Simulation summary

Calculations on Ca1 Co1 Hf2 N4 (Cmcm, orthorhombic) with r2SCAN yield a unit cell volume (32 atoms) of 390.4 Å³. With PBEsol, we obtain for IrNi2Ge4 (R-3m) a volume of the unit cell (hexagonal axes) of 314.8 Å³ and a number of atoms in the cell of 21.